First-principles data

Calculations on CoRu2Ni3GeSi5 in P4mm, No. 99 with MACE-MPA-0 (machine-learned potential) yield a unit cell volume (12 atoms) of 149.4 Å³. With r²SCAN, we obtain for Sc2WN4 in Pbam, No. 55 a unit cell volume (Z = 2) of 154.8 Å³. Calculations on W3Rh5 in Amm2, No. 38 with r²SCAN+SOC yield a unit cell volume (16 atoms) of 229.6 Å³. With r²SCAN+rVV10, we obtain for C13H21NaO4 in P1, No. 1 a volume of the unit cell of 683.3 Å³ and a number of atoms in the cell of 78. Calculations on W8Cr in I4/mmm, No. 139 with PET-OMat-S (machine-learned potential) yield a conventional cell volume (Z = 2) of 282.9 Å³. Calculations on ZnInSnSe4 in Imma, No. 74 with r²SCAN+rVV10 yield a cell volume of 703.1 Å³ and a number of atoms in the cell of 28. Calculations on Zn2In2S5 in R3m, No. 160 with vdW-DF-cx yield a cell volume V (hexagonal axes) of 603.2 Å³ and a number of formula units Z of 3. With r²SCAN, we obtain for HoPd5Ge3 in Amm2, No. 38 a unit cell volume of 295.4 Å³, a number of atoms in the cell of 18 and a volume per atom of 16.41 Å³. With r²SCAN, we obtain for Nb13N16 in Pm-3n, No. 223 a cell volume V of 650.2 Å³ and a number of atoms in the cell of 58. With r²SCAN, we obtain for orthorhombic potassium cadmium trifluoride a conventional cell volume (Z = 4) of 323.6 Å³. Calculations on Rb2OsO2F4 in C2/m, No. 12 with SevenNet-l3i5 (machine-learned potential) yield a unit cell volume (18 atoms) of 312.2 Å³. Calculations on CrTa2O6 in P-1, No. 2 with r²SCAN+U yield a volume of the unit cell of 417.2 Å³ and a number of formula units Z of 4. With PET-MAD-S 1.6 (machine-learned potential), we obtain for Ba6MgAu in I4/mmm, No. 139 a cell volume (16 atoms) of 786.3 Å³ and a volume per atom of 49.14 Å³. With SevenNet-l3i5 (machine-learned potential), we obtain for HfAuN in R-3m, No. 166 a cell volume (hexagonal axes) of 297.0 Å³, a number of formula units Z of 6 and a volume per atom of 16.50 Å³. With r²SCAN, we obtain for ScWN3 in Pna2_1, No. 33 a unit cell volume (20 atoms) of 220.4 Å³. Calculations on CdMnTe2 in P-3m1, No. 164 with GGA-PBEsol yield a unit-cell volume of 99.90 Å³ and a number of atoms in the cell of 4. Calculations on Ba2Sr3Ca7 in P2/m with r²SCAN yield a volume of the conventional unit cell (12 atoms) of 615.2 Å³ and a volume per atom of 51.27 Å³. With SevenNet-l3i5+D3(BJ) (machine-learned potential), we obtain for GaAlO3 in R32, No. 155 a unit cell volume (hexagonal axes, 30 atoms) of 276.5 Å³. Calculations on Zn4STe3 in P3m1, No. 156 with PET-OMat-S (machine-learned potential) yield a cell volume V (8 atoms) of 217.4 Å³. With GGA-PBEsol, we obtain for NaTaS3 in R3c, No. 161 a unit cell volume (hexagonal axes) of 622.3 Å³ and a number of atoms in the cell of 30. Calculations on SrFeCoP2 in I-4m2 with HSE03 yield a unit cell volume of 160.4 Å³ and a number of formula units Z of 2. Calculations on Sr2CaSn6 in C2/m, No. 12 with r²SCAN yield a volume of the conventional unit cell of 559.1 Å³ and a number of atoms in the cell of 18. With PET-MAD-S 1.6 (machine-learned potential), we obtain for Hf12Ir3Pt in Fm-3, No. 202 a unit-cell volume of 1231 Å³, a number of atoms in the cell of 64 and a volume per atom of 19.24 Å³. With r²SCAN, we obtain for BeSiN2 in P-6m2 a cell volume (Z = 1) of 38.04 Å³. Calculations on Al2SbAs in Pmm2 with r²SCAN+rVV10 yield a volume of the conventional unit cell of 516.4 Å³ and a number of formula units Z of 5. Calculations on Tl4SeS3 in Fmm2, No. 42 with GGA-PBEsol yield a cell volume V of 829.8 Å³ and a number of atoms in the cell of 32. With r²SCAN, we obtain for SrMn3O4 in P4/mmm, No. 123 a cell volume V of 109.6 Å³ and a number of atoms in the cell of 8. With r²SCAN+rVV10, we obtain for CdZn7P16 in C2, No. 5 a unit cell volume (96 atoms) of 1908 Å³ and a volume per atom of 19.87 Å³. Calculations on NbOSe in Cmmm, No. 65 with WC yield a unit cell volume of 197.5 Å³ and a number of atoms in the cell of 12. Calculations on CsIO4 in I41/a with r²SCAN yield a cell volume V (Z = 4) of 520.3 Å³. Calculations on elemental selenium (Se) in R-3m, No. 166 with rVV10 yield a unit cell volume (hexagonal axes, 6 atoms) of 164.9 Å³. With PET-OMAD-S+D3(BJ) (machine-learned potential), we obtain for LaAlSb2S6 in R3m, No. 160 a unit cell volume (hexagonal axes, Z = 3) of 660.5 Å³ and a volume per atom of 22.02 Å³.